Calculated properties

1. pyrochlore Y$_2$Ti$_2$O$_7$: DFT (r2SCAN) (remark: the highest polar mode's) TO phonon at Γ 543 cm⁻¹